Simulation summary

| Compound | Space group | Functional | Result |
|---|---|---|---|
| rhombohedral Cs2NaGaF6 | R-3m, #166 | r2SCAN meta-GGA | largest ωLO among the polar modes 513 cm-1 |
| monoclinic Tl3GeF7 | Cm, #8 | r²SCAN+rVV10 | formation energy from the elements -2.35 eV per atom |
| orthorhombic ZnMnCrS4 | Imma, #74 | r2SCAN meta-GGA | magnetization M 1.00 Bohr magnetons per atom |
| tetragonal InAlBi2 | I-42d, #122 | r2SCAN meta-GGA | formation energy from the elements -0.04 eV per atom |